DFT results

Formula; Space group; Case; Method; Remark; Result
Al6Sn5; R-3c, #167; -; r2SCAN meta-GGA; -; wavenumber of the lowest-lying optical phonon at the Brillouin zone centre (negative if imaginary) 34.95 cm⁻¹
GaAl4As5; I-4m2, #119; -; GFN1-xTB (tight binding); -; wavenumber of the lowest-lying optical phonon at the Brillouin zone centre (negative if imaginary) 51.67 cm⁻¹
TiMnCoSn; F-43m, #216; +3% biaxial strain in the (001) plane, other dimensions held; PET-OMat-S (machine-learned potential); -; wavenumber of the lowest-lying optical phonon at the Brillouin zone centre (negative if imaginary) 187.2 cm⁻¹
C2H3AgClN; P21/m, #11; at 3 GPa; HSE06+D3(BJ); -; wavenumber of the lowest-lying optical phonon at the Brillouin zone centre (negative if imaginary) 33.21 cm⁻¹
MgCdZn2; I-4m2, #119; -; DFT (PBEsol); -; "wavenumber of the lowest-lying optical phonon at the Brillouin zone centre (negative if imaginary) 88.69 cm⁻¹; basal-plane resistivity due to electron-phonon scattering at 300 K 7.243 μΩ cm; phonon contribution to the c-axis resistivity at 300 K 8.166 μΩ cm; total EPC strength λ 0.580; electron mean free path (EMFP) at 300 K 11.11 nm"
PbMg4Te3Se2; C2/m, #12; -; DFT (PBEsol); -; wavenumber of the lowest-lying optical phonon at the Brillouin zone centre (negative if imaginary) 51.21 cm⁻¹
C8H4N2Se2; P21/c; -; rVV10; -; wavenumber of the lowest-lying optical phonon at the Brillouin zone centre (negative if imaginary) 33.78 cm⁻¹
ZrGeSb; P4/nmm; +1% uniaxial strain along [001]; r2SCAN meta-GGA; -; wavenumber of the lowest-lying optical phonon at the Brillouin zone centre (negative if imaginary) 96.77 cm⁻¹
lutetium tantalate (LuTaO4); P2/c, #13; +2.4% uniaxial strain along [010]; HSE06 hybrid DFT; -; wavenumber of the lowest-lying optical phonon at the Brillouin zone centre (negative if imaginary) 93.35 cm⁻¹
Hf2ZrN; Cmmm, #65; -1.2% uniaxial strain along [010]; r2SCAN meta-GGA; -; wavenumber of the lowest-lying optical phonon at the Brillouin zone centre (negative if imaginary) 120.8 cm⁻¹
scheelite-type scandium vanadate; I41/a, #88; -2% biaxial strain in the (110) plane; DFT (PBEsol); -; "wavenumber of the lowest-lying optical phonon at the Brillouin zone centre (negative if imaginary) 153.4 cm⁻¹; mean high-frequency relative permittivity 6.278; polarization-averaged long-wavelength refractive index 2.506"
MnSnAl; P42/mmc, #131; on the lattice of MnGaAl; HSE12s; doubtful; wavenumber of the lowest-lying optical phonon at the Brillouin zone centre (negative if imaginary) -71.51 cm⁻¹
Cs2Ga2As2O; C2/m, #12; +6.75% shear strain between [100] and [010]; PBE0; -; wavenumber of the lowest-lying optical phonon at the Brillouin zone centre (negative if imaginary) 45.75 cm⁻¹
InAl3P3As; P3m1, #156; on the lattice of InGa3P3As; PET-MAD-S 1.6 (machine-learned potential); -; wavenumber of the lowest-lying optical phonon at the Brillouin zone centre (negative if imaginary) 57.36 cm⁻¹
FeSi-type ruthenium monosilicide; -; -0.5% uniaxial strain along [110]; HSE06 hybrid DFT; -; wavenumber of the lowest-lying optical phonon at the Brillouin zone centre (negative if imaginary) 177.9 cm⁻¹
YCu4Zn2; I4/mmm, #139; +1.5% biaxial strain in the (001) plane; SevenNet-0 (machine-learned potential); -; wavenumber of the lowest-lying optical phonon at the Brillouin zone centre (negative if imaginary) 85.64 cm⁻¹
TiPt2S2Se4; C2/m, #12; on the lattice of HfPt2S2Se4; rVV10; -; wavenumber of the lowest-lying optical phonon at the Brillouin zone centre (negative if imaginary) -140.3 cm⁻¹
LaLuScAu3; I4/mmm; -; MACE-MPA-0 (machine-learned potential); -; wavenumber of the lowest-lying optical phonon at the Brillouin zone centre (negative if imaginary) 23.77 cm⁻¹
CoPt8; I4/mmm, #139; -; r2SCAN meta-GGA; -; wavenumber of the lowest-lying optical phonon at the Brillouin zone centre (negative if imaginary) 92.96 cm⁻¹
Nb5WC3N3; P3m1, #156; -; DFT (PBEsol); -; "wavenumber of the lowest-lying optical phonon at the Brillouin zone centre (negative if imaginary) 74.05 cm⁻¹; basal-plane resistivity due to electron-phonon scattering at 300 K 18.77 μΩ cm; phonon contribution to the c-axis resistivity at 300 K 46.36 μΩ cm; total EPC strength λ 0.299; electron mean free path (EMFP) at 300 K 7.644 nm"
Ca2AuIn; P4/mmm, #123; -; r2SCAN meta-GGA; -; wavenumber of the lowest-lying optical phonon at the Brillouin zone centre (negative if imaginary) 67.08 cm⁻¹
GeTe; Cmcm; -; rVV10; -; wavenumber of the lowest-lying optical phonon at the Brillouin zone centre (negative if imaginary) 27.49 cm⁻¹
YSc3InN5; Imm2, #44; -; PET-OMAD-S (machine-learned potential); -; wavenumber of the lowest-lying optical phonon at the Brillouin zone centre (negative if imaginary) 103.8 cm⁻¹
ScHf2Fe9; R-3m, #166; -; PET-OMat-S (machine-learned potential); -; wavenumber of the lowest-lying optical phonon at the Brillouin zone centre (negative if imaginary) 95.24 cm⁻¹